Calculated properties

DFT (PBEsol) run on BaCa2P2 [P-3m1] finished: lowest optical phonon at the zone centre (negative if imaginary) = 84.89 cm⁻¹, mean linear thermal expansion coefficient at 300 K = 12.02 10⁻⁶/K, mean Grüneisen parameter at 300 K = 1.159, heat capacity at constant pressure at 300 K = 118.90 J/(mol K), entropy at 298.15 K = 171.40 J/(mol K)
r2SCAN+rVV10 run on 1T-tin disulfide (SnS2) finished: vibrational entropy (50 K) = 9.0 J/(mol K), vibrational entropy (100 K) = 26.7 J/(mol K), vibrational entropy (200 K) = 61.2 J/(mol K), vibrational entropy (298 K) = 87.0 J/(mol K), vibrational entropy (600 K) = 136.5 J/(mol K), vibrational entropy (1000 K) = 174.0 J/(mol K); vs experiment: standard entropy 87.4 J/(mol K) (hexagonal, 298.15 K)
DFT (r2SCAN) run on L21 ScAu2In finished: isochoric heat capacity (50 K) = 54.8 J/(mol K), isochoric heat capacity (100 K) = 80.8 J/(mol K), isochoric heat capacity (200 K) = 94.0 J/(mol K), isochoric heat capacity (298 K) = 97.2 J/(mol K), isochoric heat capacity (600 K) = 99.2 J/(mol K), isochoric heat capacity (1000 K) = 99.6 J/(mol K)
DFT (r2SCAN) run on davidlloydite (Zn3(AsO4)2·4H2O) finished: isochoric heat capacity (50 K) = 65 J/(mol K), isochoric heat capacity (100 K) = 162 J/(mol K), isochoric heat capacity (200 K) = 290 J/(mol K), isochoric heat capacity (298 K) = 368 J/(mol K), isochoric heat capacity (600 K) = 480 J/(mol K), isochoric heat capacity (1000 K) = 535 J/(mol K)
DFT (PBEsol) run on Ge3P4 [P-43m] finished: lowest optical phonon at the zone centre (negative if imaginary) = 95.24 cm⁻¹, mean linear thermal expansion coefficient at 300 K = 5.220 10⁻⁶/K, mean Grüneisen parameter at 300 K = 0.507, heat capacity at constant pressure at 300 K = 155.19 J/(mol K), entropy at 298.15 K = 191.52 J/(mol K)
DFT (r2SCAN) run on FeSbSe [Pmn21] finished: energy above hull = 128 meV/atom, cohesive energy = 3.39 eV/atom, states at Fermi level = 0.05 per eV per atom, unenhanced Sommerfeld coefficient = 0.36 mJ/(mol K²), density = 7.53 g/cm³, formation energy with spin-orbit coupling = -0.144 eV/atom; vs experiment: FeSbSe (arsenopyrite type, P21/c): density 7.65 g/cm³ (298 K, X-ray density)
r2SCAN, harmonic, at constant volume run on FePd2Au [P4/mmm] finished: harmonic heat capacity at 298 K by r2SCAN = 95.6 J/(mol K)
PBEsol+DMFT run on Y3Co2Ga [P4/mmm] finished: electronic heat capacity coefficient γ = 27.576 mJ/(mol K²)
DFT (r2SCAN) run on Ba3Ru2O9 [R-3c] finished: vibrational entropy (50 K) = 41 J/(mol K), vibrational entropy (100 K) = 118 J/(mol K), vibrational entropy (200 K) = 253 J/(mol K), vibrational entropy (298 K) = 360 J/(mol K), vibrational entropy (600 K) = 577 J/(mol K), vibrational entropy (1000 K) = 749 J/(mol K)
r2SCAN, quasi-harmonic to first order, at constant pressure, with the electrons' part, if any run on Mn2Fe3Al4 [I4/mmm] finished: heat capacity at constant pressure at 300 K by r2SCAN = 206.1 J/(mol K)
PBEsol+DMFT run on CoPt2Ni [I4/mmm] finished: electronic heat capacity coefficient γ = 64.48 mJ/(mol K²)
PBEsol+DMFT run on Y2NiZnSi2 [Pmm2], under 10 GPa pressure finished: electronic heat capacity coefficient γ = 9.054 mJ/(mol K²)